Computed values

According to PBEsol+SOC, PdAuLaGe2 in I-4m2 has a DOS within ~0.2 eV of EF of 0.385 states/eV per atom. At the r²SCAN+rVV10 level, a-Hf0.41Al0.39Si0.2O0.81N0.66 (remark: a learned potential made the glass; this method failed its lab check; its conductivities tend to be low) shows a kAF (T = 100 K) of 0.340 W/m-K, a kAF (T = 150 K) of 0.504 W/m-K, a kAF (T = 200 K) of 0.639 W/m-K, a kAF (T = 250 K) of 0.743 W/m-K, a kAF (T = 400 K) of 0.924 W/m-K and a kAF (T = 500 K) of 0.985 W/m-K. According to r²SCAN+rVV10, CeLi2Cs3Cl9 in P-3m1 has a dNN(Li–Cl) of 2.34 Å, a dNN(Ce–Cl) of 2.62 Å and a dNN(Cs–Cl) of 3.52 Å. At the vdW-DF3-opt2 level, As4GeS8 in F-43m shows an average volume per atom of 22 Å^3/atom. At the DFT-r2SCAN level, NbCrIr6 in P-6m2 shows a Bader partial charge averaged over Nb sites of 1.64 e, a Bader partial charge averaged over Cr sites of 1.14 e and a Bader partial charge averaged over Ir sites of -0.46 e. According to DFT-r2SCAN, InZn2LiS4 in I-42m has an EFG tensor eigenvalue Vzz for S of -7.86 ×10²¹ V/m², a quadrupole asymmetry parameter for sulfur of 0.60, an unsigned quadrupole coupling constant (QCC) of S of 13.2 MHz and a max. NQR freq. (S) of 6.98 MHz. According to DFT-r2SCAN, Rh5MnS in P4/mmm has a lightness (L*) of 81, a CIE a* of 1, a color parameter b* of -1 and a CIELAB chroma of 2. According to DFT-HSE06, a neutral iron monovacancy (V_Fe) in NiFeAs in P31m (27-atom supercell) (remark: not the ground state) has a DOS within ~0.4 eV of EF of 0.244 states/eV per atom, a spin polarisation of the electronic states near the Fermi level of 18.15 %, a net spin magnetic moment per cell of 21.69 μ_B and a largest atomic spin magnetic moment of 3.282 μ_B. According to r²SCAN+D3(BJ)-ATM, a (11-20)-oriented surface of AgScTe2 in P-3m1 (d_slab = 10.4 Å) has a surface electron affinity χ of 4.4 eV. At the r²SCAN+rVV10 with HSE06 band edges level, a selenium monovacancy (V_Se) in In2Ag2SeS3 in C2 (growth conditions giving the lowest defect formation energy) (remark: further charges may be stable) shows a formation energy in the +2 charge state with the Fermi level at the valence band maximum of 1.23 eV, a formation energy in the 0 charge state with the Fermi level at the valence band maximum of 1.75 eV, a formation energy in the -1 charge state with the Fermi level at the valence band maximum of 3.03 eV and a formation energy in the -2 charge state with the Fermi level at the valence band maximum of 4.76 eV. According to HSE12, a (100)-oriented surface of Ru3W in I4/mmm (d_slab = 7.6 Å) (remark: doubtful: it includes the strain energy of another functional's geometry) has a surface energy per unit area of 3.4 J m-2. According to DFT-r2SCAN, Ga2Cu2ZrY in P-6m2 has a saturation magnetic polarisation Js of 0.077 T and a spin polarization at EF of 5 %.